First-principles data

ZnTiAs2S8 (space group C2), 2D sheet, 2 ML; MACE-MPA-0+D3(BJ) (machine-learned potential); energy of cleavage 0.35 J m⁻²
SnPt2S6 (space group P-31m), 2D sheet, 1 ML; r2SCAN+D3(BJ); energy of cleavage 0.31 J m⁻²
α-tin monoxide, 2D sheet, 1 ML; PBE+D3(BJ); energy of cleavage 0.55 J m⁻²
2H-tantalum disulfide, 2D sheet, 1 ML; PBE+D3(BJ); energy of cleavage 0.52 J m⁻²
NbMoSe4 (space group Pmma), 2D sheet, 2 ML; PBE+D3(BJ); energy of cleavage 0.65 J m⁻²
antimony trisulfide (space group R-3m), 2D sheet, 1 ML; PET-OMat-S+D3(BJ) (machine-learned potential); energy of cleavage 0.30 J m⁻²
GaSbTe3 (space group R3m), 2D sheet, 3 ML; PBE+D3(BJ); energy of cleavage 0.53 J m⁻²
Cd2PCl (space group P3m1), 2D sheet, 3 ML; SevenNet-0+D3(BJ) (machine-learned potential); energy of cleavage 0.25 J m⁻²
1T-HfS2 (space group P-3m1), sheet, 4 layers; vdW-DF-cx; energy of cleavage 0.37 J m⁻²
GaAlO3 (space group R3m), 2D sheet, 2 ML; SevenNet-0+D3(BJ) (machine-learned potential); energy of cleavage 1.05 J m⁻²
TaWS4 (space group Cm), 2D sheet, 2 ML; PBE+D3(BJ); energy of cleavage 0.65 J m⁻²
WSSe (space group P-3m1), 2D sheet, 3 ML; PBE+D3(BJ); energy of cleavage 0.60 J m⁻²